When ScInSi2 (P-3m1) is calculated with DFT-HSE06, the volume of the unit cell is 158.4 Å³ and the number of atoms in the cell is 8.